When Ba2Al3Ge (space group #25) is calculated with r2SCAN (remark: metallic, and in good metals electrons carry most of the heat), the bulk over shear modulus is 1.26, the longitudinal sound speed is 4.74 km/s, the transverse sound speed is 2.95 km/s, the mean sound speed is 3.25 km/s, the Debye temperature is 311 K and the minimum lattice thermal conductivity is 0.61 W/(m K). We ran r2SCAN on Ba2PtGa (space group #160) and found that its contrast of the reflectance between polarisations at 633 nm is 31 points, its mean ε2 of the transitions between bands from 800 to 2500 nm is 27.1, its mean absorption of a small sphere in water from 700 to 1350 nm is 7.8 μm² per μm³ and its mean absorption of a small sphere in water from 400 to 700 nm is 36.2 μm² per μm³. When Mg2Rh5ZnSi2 (space group #127) is calculated with r2SCAN, the absorption of a small sphere in water (400 to 700 nm) is 20 μm²/μm³ and the absorption of a small sphere in water (700 to 1350 nm) is 6.2 μm²/μm³. When In4P2AsSb (space group #156) (under 4 GPa pressure) is calculated with LDA, the calculated band gap is 0.00 eV. We ran r2SCAN on Ca2RuB10 (space group #55) and found that its mean Bader charge (Ca) is 1.51 e, its mean Bader charge (Ru) is -0.13 e and its mean Bader charge (B) is -0.29 e. When SrTiN2 (001) grown on CaTiO3 (010) is calculated with r²SCAN+rVV10, the work of separation is 2.96 J/m², the shortest distance across is 2.09 Å and the interface dipole is -3.02 eV. We ran PBEsol on HfSn2TiS8 (space group C2/m) (+3.6% biaxial strain in the (001) plane) and found that its calculated band gap is 0.00 eV. When Rb3InO3 (space group #14) is calculated with r2SCAN, the shear modulus is 12 GPa and the Young's modulus is 32 GPa. We ran PET-OMAD-S (machine-learned potential) on ZrVCu2Ge4 (space group #99) and found that its elastic constant C44 is 85.56 GPa, its Poisson's ratio (Hill average) is 0.269, its longitudinal speed of sound in a polycrystal is 5.321 km/s, its transverse speed of sound in a polycrystal is 2.989 km/s and its elastic Debye temperature is 402.5 K. We ran r²SCAN+rVV10 on Rb2UAs2Se6 (space group #12) and found that its nearest neighbours (As–Se) is 2.39 Å, its nearest neighbours (U–Se) is 2.55 Å and its nearest neighbours (Rb–Se) is 3.42 Å. We ran r2SCAN on Lu2CrO6 (space group I-42m) (on the lattice of Lu2MoO6) and found that its calculated smallest direct gap is 2.680 eV. When BaGa3AlThN6 (space group #1) (compare: mixture) is calculated with RPBE, the volume in RPBE is 14.77 Å³ per atom and the formation energy in RPBE is -0.609 eV per atom. When ScNb2B6 (space group #191) is calculated with r2SCAN, the volume is 9.4 Å³ per atom. We ran r²SCAN+U on Bi2CoTiO6 (space group #146) and found that its Neel temperature is 4.4 K, its mean field temperature is 5.3 K, its Curie Weiss temperature is 0.42 K, its magnon bandwidth is 1.2 meV, its fastest magnon speed is 0.43 km/s and its slowest magnon speed is 0.30 km/s. We ran r²SCAN+rVV10 on Ca3Sc2Bi4 (space group #12) and found that its colour CIELAB (L*) is 71, its colour CIELAB (a*) is 1, its colour CIELAB (b*) is 3 and its colour CIELAB (C*) is 3. When SrAu6Ge2 (space group #123) is calculated with r2SCAN (remark: metallic, and in good metals electrons carry most of the heat), the bulk over shear modulus is 4.75, the longitudinal sound speed is 3.05 km/s, the transverse sound speed is 1.24 km/s, the mean sound speed is 1.40 km/s, the Debye temperature is 154 K and the minimum lattice thermal conductivity is 0.42 W/(m K).